Computed values

tetragonal Sc2SiTe in I4_1/amd, no. 141, temperature: 300, grain: 20, mass of: Si, mass: 127.6
functional: Boltzmann equation in the hybrid HSE06, with Si's mass set to 127.6
remark: without scattering by electrons; metallic, and in good metals electrons carry most of the heat; the lattice part leaves out scattering by electrons, so may be too high
average κL at 300 K (HSE06 BTE, one element's mass modified): 11.70 W m⁻¹ K⁻¹
κL along the highest-κL direction with one element's mass modified (BTE, HSE06, 300 K): 13.14 W m⁻¹ K⁻¹
phonon thermal conductivity κph in the lowest-κ direction at 300 K, from the Boltzmann equation with the HSE06 hybrid functional and a modified mass for one element: 8.80 W m⁻¹ K⁻¹
κph along the most conductive direction divided by κph along the least conductive at 300 K (Peierls–Boltzmann equation, HSE06, one element's mass artificially changed): 1.49
directionally averaged lattice thermal conductivity of the isotopically pure crystal at 300 K from the Boltzmann transport equation using HSE06, with an altered atomic mass for one element: 12.03 W m⁻¹ K⁻¹
a-axis phonon thermal conductivity κph at T = 300 K from HSE06 Boltzmann transport with one element's mass artificially changed: 13.14 W m⁻¹ K⁻¹